Calculated properties

At the r2SCAN+rVV10 level, FrPaS3 in Pm-3m shows a unit cell volume of 147.7 Å³ and a number of formula units Z of 1.
According to HSE06, BiGeScTe2Y3 in Pm has a conventional cell volume (8 atoms) of 223.3 Å³.
At the PET-OMAD-S (machine-learned potential) level, barium hafnium tantalum oxide (Ba2HfTaO6) in Fm-3m shows a cell volume V of 556.4 Å³, a number of formula units Z of 4 and a volume per atom of 13.91 Å³.
At the LDA level, the In-Bi compound InBi in P4/nmm shows a cell volume (Z = 2) of 116.7 Å³.
At the r²SCAN level, TmNiSb in F-43m shows a conventional cell volume of 243.8 Å³ and a number of atoms in the cell of 12.
According to r²SCAN, lanthanum yttrium lutetium nitride (LaYLu4N6) in C2 has a unit cell volume of 346.0 Å³ and a number of formula units Z of 2.
According to r2SCAN+D3(BJ)-ATM, lithium aluminum gallium oxide (Li3Al2GaO6) in C2/m has a unit cell volume (Z = 2) of 196.5 Å³.
According to r²SCAN, barium gallium hydride (BaGaH5) in P63/m has a unit-cell volume of 180.3 Å³ and a number of atoms in the cell of 14.
At the r²SCAN level, strontium zinc tantalum oxide (SrZnTaO4) in I4mm shows a unit cell volume of 196.2 Å³, a number of formula units Z of 2 and a volume per atom of 14.01 Å³.
At the PBEsol level, sodium niobium oxide (NaNbO3) in Amm2 shows a cell volume (Z = 2) of 123.5 Å³.
According to HISS, TiRu2RhAl2 in P2/m has a cell volume V of 80.10 Å³, a number of atoms in the cell of 6 and a volume per atom of 13.35 Å³.
At the PET-OMAD-S (machine-learned potential) level, Ge3C in P-4m2 shows a volume of the conventional unit cell (Z = 1) of 67.19 Å³.
At the r²SCAN level, the Co-Pt compound Co2Pt in I4/mmm shows a volume of the unit cell of 74.70 Å³ and a number of atoms in the cell of 6.
According to r²SCAN, Cu4V2O9 in P1 has a cell volume (Z = 1) of 182.4 Å³.
According to PBEsol, barium copper phosphide (BaCu2P4) in Fddd has a volume of the unit cell (56 atoms) of 1097 Å³ and a volume per atom of 19.59 Å³.
At the r²SCAN level, the Ti-Al compound TiAl12 in Im-3 shows a conventional cell volume (Z = 2) of 438.9 Å³.
At the r2SCAN+rVV10 level, BaAg2InTe4 in I-42m shows a unit cell volume of 519.4 Å³ and a number of atoms in the cell of 16.
According to r²SCAN, BLaPbS4 in P21 has a volume of the unit cell of 316.7 Å³ and a number of formula units Z of 2.
According to PET-OMat-S (machine-learned potential), the Ta-Nb-Mo-W compound Ta4Nb2Mo5W in I4/mmm has a unit cell volume (24 atoms) of 405.9 Å³.
According to r²SCAN, magnesium aluminum boride (Mg3AlB8) in P6/mmm has a unit cell volume of 110.4 Å³, a number of formula units Z of 1 and a volume per atom of 9.201 Å³.
At the r2SCAN+D3(BJ) level, AsS2Sb2 in C2/m shows a volume of the conventional unit cell of 488.7 Å³ and a number of formula units Z of 4.
According to PBEsol, INPb2 in R-3m has a volume of the unit cell (hexagonal axes, 12 atoms) of 298.9 Å³.
According to r²SCAN, cesium sodium sulfide (CsNaS) in P42/mmc has a cell volume (Z = 2) of 222.1 Å³.
According to PBE, iron cadmium germanide (Fe2Cd3Ge) in Fd-3m has a cell volume (96 atoms) of 1660 Å³.